Computed values

r²SCAN run on AgPdY in Cmcm (remark: metallic, and in good metals electrons carry most of the heat) finished: bulk-to-shear modulus ratio = 3.44, longitudinal sound velocity = 4.03 km s⁻¹, S-wave velocity V_S = 1.85 km s⁻¹, v_m = 2.08 km s⁻¹, T_Debye = 227 K, glass limit of κ_lat = 0.58 W/(m K)
r²SCAN run on PdCu5 in C2/m (remark: metallic, and in good metals electrons carry most of the heat) finished: bulk-to-shear modulus ratio = 3.12, longitudinal sound velocity = 4.96 km s⁻¹, S-wave velocity V_S = 2.35 km s⁻¹, v_m = 2.64 km s⁻¹, T_Debye = 343 K, glass limit of κ_lat = 1.0 W/(m K)
r²SCAN+U run on RhNi2Cu3O6 in C2/m (remark: metallic, and in good metals electrons carry most of the heat) finished: bulk-to-shear modulus ratio = 3.27, longitudinal sound velocity = 5.80 km s⁻¹, S-wave velocity V_S = 2.70 km s⁻¹, v_m = 3.04 km s⁻¹, T_Debye = 406 K, glass limit of κ_lat = 1.3 W/(m K)
r²SCAN run on Mo2Pr2C3 in P21/c (remark: metallic, and in good metals electrons carry most of the heat) finished: bulk-to-shear modulus ratio = 2.33, longitudinal sound velocity = 5.64 km s⁻¹, S-wave velocity V_S = 2.94 km s⁻¹, v_m = 3.29 km s⁻¹, T_Debye = 388 K, glass limit of κ_lat = 1.0 W/(m K)
r²SCAN run on LiInO2 in I41/amd finished: bulk-to-shear modulus ratio = 1.76, longitudinal sound velocity = 5.70 km s⁻¹, S-wave velocity V_S = 3.24 km s⁻¹, v_m = 3.60 km s⁻¹, T_Debye = 483 K, glass limit of κ_lat = 1.4 W/(m K)
r²SCAN run on GaCoCu2 in P4/mmm (remark: metallic, and in good metals electrons carry most of the heat) finished: bulk-to-shear modulus ratio = 2.57, longitudinal sound velocity = 5.21 km s⁻¹, S-wave velocity V_S = 2.63 km s⁻¹, v_m = 2.95 km s⁻¹, T_Debye = 384 K, glass limit of κ_lat = 1.1 W/(m K)
r²SCAN run on MnZnSr2O2S2 in P3m1 finished: bulk-to-shear modulus ratio = 2.16, longitudinal sound velocity = 5.13 km s⁻¹, S-wave velocity V_S = 2.74 km s⁻¹, v_m = 3.06 km s⁻¹, T_Debye = 339 K, glass limit of κ_lat = 0.82 W/(m K)
r²SCAN run on V5Mo4Ru in P4/mmm (remark: metallic, and in good metals electrons carry most of the heat) finished: bulk-to-shear modulus ratio = 3.05, longitudinal sound velocity = 6.37 km s⁻¹, S-wave velocity V_S = 3.04 km s⁻¹, v_m = 3.42 km s⁻¹, T_Debye = 421 K, glass limit of κ_lat = 1.2 W/(m K)
r²SCAN run on NiSc2B6 in Pbam (remark: metallic, and in good metals electrons carry most of the heat) finished: bulk-to-shear modulus ratio = 1.22, longitudinal sound velocity = 10.1 km s⁻¹, S-wave velocity V_S = 6.31 km s⁻¹, v_m = 6.95 km s⁻¹, T_Debye = 989 K, glass limit of κ_lat = 2.9 W/(m K)
r²SCAN run on V2AuS4 in Imm2 finished: bulk-to-shear modulus ratio = 1.99, longitudinal sound velocity = 4.34 km s⁻¹, S-wave velocity V_S = 2.38 km s⁻¹, v_m = 2.66 km s⁻¹, T_Debye = 294 K, glass limit of κ_lat = 0.70 W/(m K)
r²SCAN+U run on AlCrF6 in R-3 finished: bulk-to-shear modulus ratio = 0.77, longitudinal sound velocity = 5.75 km s⁻¹, S-wave velocity V_S = 3.96 km s⁻¹, v_m = 4.31 km s⁻¹, T_Debye = 573 K, glass limit of κ_lat = 1.5 W/(m K)
r²SCAN run on InCoY2 in P4/mmm (remark: metallic, and in good metals electrons carry most of the heat) finished: bulk-to-shear modulus ratio = 1.61, longitudinal sound velocity = 4.45 km s⁻¹, S-wave velocity V_S = 2.59 km s⁻¹, v_m = 2.88 km s⁻¹, T_Debye = 300 K, glass limit of κ_lat = 0.66 W/(m K)
r²SCAN run on Mg9Sc2Y in R-3m (remark: metallic, and in good metals electrons carry most of the heat) finished: bulk-to-shear modulus ratio = 1.53, longitudinal sound velocity = 6.05 km s⁻¹, S-wave velocity V_S = 3.58 km s⁻¹, v_m = 3.96 km s⁻¹, T_Debye = 409 K, glass limit of κ_lat = 0.88 W/(m K)
r²SCAN run on InAu4Sr2Si3 in P-4m2 (remark: metallic, and in good metals electrons carry most of the heat) finished: bulk-to-shear modulus ratio = 2.67, longitudinal sound velocity = 3.78 km s⁻¹, S-wave velocity V_S = 1.89 km s⁻¹, v_m = 2.12 km s⁻¹, T_Debye = 228 K, glass limit of κ_lat = 0.55 W/(m K)
r²SCAN+rVV10 run on InCuP2Se6 in P-31c finished: bulk-to-shear modulus ratio = 2.27, longitudinal sound velocity = 3.12 km s⁻¹, S-wave velocity V_S = 1.64 km s⁻¹, v_m = 1.84 km s⁻¹, T_Debye = 191 K, glass limit of κ_lat = 0.44 W/(m K)
r²SCAN run on FeThAsN in P4/nmm finished: bulk-to-shear modulus ratio = 1.82, longitudinal sound velocity = 4.26 km s⁻¹, S-wave velocity V_S = 2.40 km s⁻¹, v_m = 2.67 km s⁻¹, T_Debye = 303 K, glass limit of κ_lat = 0.73 W/(m K)